Simulation summary

compound, symmetry, method, result
Nb₇Fe₆ mu phase, -, r2SCAN meta-GGA, "unit cell volume (hexagonal axes, Z = 3) 586.2 Å³; volume per atom 15.03 Å³"
YbAu2, Imma, r2SCAN+rVV10, unit cell volume (12 atoms) 254.9 Å³; volume per atom 21.24 Å³
HgZnGaSb₂, P2/m, DFT-LDA, unit cell volume (5 atoms) 120.8 Å³; volume per atom 24.16 Å³
Ca₂HgSn, Fm3̄m, PET-MAD-S 1.6 (machine-learned potential), unit cell volume 449.7 Å³; number of atoms in the cell 16
Ba4BiSb, I4mm, SevenNet-0 (machine-learned potential), cell volume 540.7 Å³; number of atoms in the cell 12
CaRhNiSn₂, I4̄m2, SOGGA, cell volume (Z = 2) 203.1 Å³; volume per atom 20.31 Å³
Zr₅C₄N, Immm, r2SCAN meta-GGA, unit cell volume (Z = 2) 257.9 Å³
IrSi₃As₃, Pmn2₁, r2SCAN meta-GGA, volume of the conventional unit cell (Z = 2) 260.7 Å³
Pb₄ZnTe₅, C2/m, MACE-MPA-0 (machine-learned potential), unit cell volume 662.5 Å³; number of atoms in the cell 20
Ag₂AuGa₄, C2/m, r2SCAN meta-GGA, unit-cell volume (14 atoms) 256.3 Å³
LiSc₂Os, Fm3̄m, r2SCAN meta-GGA, unit cell volume (Z = 4) 276.0 Å³
Li₉NTe₃, Pm3̄m, DFT-LDA, cell volume V (13 atoms) 209.0 Å³
Ti₅NbMo₄Co₂, I4/mmm, r2SCAN+rVV10, unit cell volume 359.8 Å³; number of atoms in the cell 24; volume per atom 14.99 Å³
ZnSiCl₆, R3̄, MACE-MPA-0 (machine-learned potential), conventional cell volume (hexagonal axes) 527.8 Å³; number of atoms in the cell 24
HfZrNbAl, Amm2, r2SCAN meta-GGA, unit cell volume 312.8 Å³; number of formula units Z 4
Zr4AlC3, P63/mmc, DFT (PBEsol), unit cell volume 238.7 Å³; number of atoms in the cell 16